Simulation summary

At the r2SCAN level, K3CuF7 (P4/mbm) shows a mean Bader atomic volume of potassium of 18.8 Å^3, a mean Bader atomic volume of copper of 6.3 Å^3 and a mean Bader atomic volume of fluorine of 14.6 Å^3.

According to r2SCAN+rVV10, CuCoMnTe3 (P21/m, #11) has a mean Bader atomic volume of copper of 14.0 Å^3, a mean Bader atomic volume of cobalt of 12.6 Å^3, a mean Bader atomic volume of manganese of 12.4 Å^3 and a mean Bader atomic volume of tellurium of 34.3 Å^3.

According to r2SCAN+U, K2CeMnO4 (P2/m, #10) has a mean Bader atomic volume of potassium of 18.1 Å^3, a mean Bader atomic volume of cerium of 15.8 Å^3, a mean Bader atomic volume of manganese of 11.2 Å^3 and a mean Bader atomic volume of oxygen of 15.2 Å^3.

According to r2SCAN, Nb2O2F3 (C2/c, #15) has a mean Bader atomic volume of niobium of 10.8 Å^3, a mean Bader atomic volume of oxygen of 13.2 Å^3 and a mean Bader atomic volume of fluorine of 14.1 Å^3.

According to r2SCAN+rVV10, C11H12Cl4CuN2 (C2/c, #15) has a mean Bader atomic volume of nitrogen of 10.6 Å^3, a mean Bader atomic volume of hydrogen of 5.5 Å^3, a mean Bader atomic volume of copper of 13.8 Å^3, a mean Bader atomic volume of carbon of 9.9 Å^3 and a mean Bader atomic volume of chlorine of 31.9 Å^3.

At the r2SCAN+rVV10 level, Fr2Hg3Ge2S8 (P-1, #2) shows a mean Bader atomic volume of francium of 41.9 Å^3, a mean Bader atomic volume of mercury of 25.2 Å^3, a mean Bader atomic volume of germanium of 12.6 Å^3 and a mean Bader atomic volume of sulfur of 30.0 Å^3.

At the r2SCAN level, Ca2Rh5SiB2 (P4/mbm, #127) shows a mean Bader atomic volume of calcium of 10.9 Å^3, a mean Bader atomic volume of rhodium of 16.8 Å^3, a mean Bader atomic volume of silicon of 12.8 Å^3 and a mean Bader atomic volume of boron of 7.8 Å^3.

According to r2SCAN, B2 YbTl has a mean Bader atomic volume of ytterbium of 18.8 Å^3 and a mean Bader atomic volume of thallium of 36.0 Å^3.

At the r2SCAN level, Ta3Cr8Ga (P3m1) shows a mean Bader atomic volume of tantalum of 15.2 Å^3, a mean Bader atomic volume of chromium of 12.5 Å^3 and a mean Bader atomic volume of gallium of 14.7 Å^3.

At the r2SCAN level, YZnAl (P-6m2, #187) shows a mean Bader atomic volume of yttrium of 16.6 Å^3, a mean Bader atomic volume of zinc of 25.5 Å^3 and a mean Bader atomic volume of aluminum of 19.5 Å^3.

According to r2SCAN, Nb3V8Mo (P3m1, #156) has a mean Bader atomic volume of niobium of 16.7 Å^3, a mean Bader atomic volume of vanadium of 13.5 Å^3 and a mean Bader atomic volume of molybdenum of 19.7 Å^3.

At the r2SCAN+U level, Ni3OF5 (Amm2, #38) shows a mean Bader atomic volume of nickel of 8.6 Å^3, a mean Bader atomic volume of oxygen of 12.3 Å^3 and a mean Bader atomic volume of fluorine of 12.2 Å^3.

According to r2SCAN, TaNi2 (I4/mmm) has a mean Bader atomic volume of tantalum of 13.1 Å^3 and a mean Bader atomic volume of nickel of 12.8 Å^3.

At the r2SCAN level, Ca6EuO(PO4)4 (R-3m, #166) shows a mean Bader atomic volume of calcium of 11.5 Å^3, a mean Bader atomic volume of europium of 20.4 Å^3, a mean Bader atomic volume of phosphorus of 2.8 Å^3 and a mean Bader atomic volume of oxygen of 15.1 Å^3.

At the r2SCAN level, Nb5Ag (Cmmm, #65) shows a mean Bader atomic volume of niobium of 17.4 Å^3 and a mean Bader atomic volume of silver of 19.9 Å^3.

At the r2SCAN+rVV10 level, C6H14N8O10S (C2/c) shows a mean Bader atomic volume of carbon of 5.0 Å^3, a mean Bader atomic volume of hydrogen of 1.9 Å^3, a mean Bader atomic volume of oxygen of 16.5 Å^3, a mean Bader atomic volume of nitrogen of 13.9 Å^3 and a mean Bader atomic volume of sulfur of 3.5 Å^3.

According to r2SCAN, Zn4In2O7 (P63/mmc, #194) has a mean Bader atomic volume of zinc of 11.0 Å^3, a mean Bader atomic volume of indium of 12.2 Å^3 and a mean Bader atomic volume of oxygen of 13.7 Å^3.

According to r2SCAN, Ca2Rh4SnGe3 (P-4m2, #115) has a mean Bader atomic volume of calcium of 13.5 Å^3, a mean Bader atomic volume of rhodium of 21.6 Å^3, a mean Bader atomic volume of tin of 19.6 Å^3 and a mean Bader atomic volume of germanium of 17.6 Å^3.

At the r2SCAN level, YZnIn (P-6m2, #187) shows a mean Bader atomic volume of yttrium of 17.4 Å^3, a mean Bader atomic volume of zinc of 21.9 Å^3 and a mean Bader atomic volume of indium of 28.3 Å^3.

According to r2SCAN, CaPt2Ga5 (Immm, #71) has a mean Bader atomic volume of calcium of 14.3 Å^3, a mean Bader atomic volume of platinum of 25.0 Å^3 and a mean Bader atomic volume of gallium of 16.2 Å^3.

At the r2SCAN level, Zr2TiPtN (P4/mmm, #123) shows a mean Bader atomic volume of zirconium of 13.5 Å^3, a mean Bader atomic volume of titanium of 11.0 Å^3, a mean Bader atomic volume of platinum of 30.5 Å^3 and a mean Bader atomic volume of nitrogen of 11.5 Å^3.

At the r2SCAN level, Co2GaAl (P4/mmm) shows a mean Bader atomic volume of cobalt of 14.7 Å^3, a mean Bader atomic volume of gallium of 11.5 Å^3 and a mean Bader atomic volume of aluminum of 5.1 Å^3.

At the r2SCAN+U+rVV10 level, K3Mn2I2Cl5 (I4/mmm, #139) shows a mean Bader atomic volume of potassium of 22.0 Å^3, a mean Bader atomic volume of manganese of 11.3 Å^3, a mean Bader atomic volume of iodine of 54.1 Å^3 and a mean Bader atomic volume of chlorine of 29.6 Å^3.

At the r2SCAN level, Cu5Au2Zn4 (C2/m) shows a mean Bader atomic volume of copper of 12.2 Å^3, a mean Bader atomic volume of gold of 19.0 Å^3 and a mean Bader atomic volume of zinc of 12.1 Å^3.